Task: estimate the HISS result for Cd3Sn3Bi2AsSb3 (Cm).
Answer: cell volume 820.8 Å³, number of formula units Z 2 and volume per atom 34.20 Å³

Task: estimate the r2SCAN result for KRuO₄ (#88).
Answer: cell volume 402.7 Å³ and number of formula units Z 4

Task: estimate the PBEsol result for keatite (SiO₂) (#96).
Answer: cell volume 517.6 Å³ and number of atoms in the cell 36

Q: What does PBE give for Ni₆PdPt (#187)?
A: The cell volume (8 atoms) is 97.28 Å³ and the volume per atom is 12.16 Å³.

Task: estimate the PBEsol result for MnFe₅PtCo (#38).
Answer: cell volume 189.2 Å³, number of formula units Z 2 and volume per atom 11.82 Å³

Task: estimate the PBEsol result for Rb₂AuCl (#166).
Answer: cell volume (hexagonal axes) 452.2 Å³ and number of atoms in the cell 12

Q: What does LDA give for B₆N₅Sb (#189)?
A: The cell volume (12 atoms) is 126.1 Å³.

Task: estimate the r2SCAN result for Cs₂SrSn₂S₄ (#12).
Answer: cell volume (Z = 2) 586.6 Å³

Task: estimate the r2SCAN+rVV10 result for pyrite-type CuS₂.
Answer: cell volume 190.8 Å³ and number of atoms in the cell 12

Task: estimate the SevenNet-l3i5 (machine-learned potential) result for AlGa₂N₃ (#44).
Answer: cell volume 136.3 Å³, number of atoms in the cell 12 and volume per atom 11.36 Å³

Task: estimate the PBEsol result for L12 Pd3Ti (Pm-3m).
Answer: cell volume 57.78 Å³ and number of atoms in the cell 4

Q: What does SevenNet-0 (machine-learned potential) give for TiHfCN (#123)?
A: The cell volume is 44.39 Å³ and the number of atoms in the cell is 4.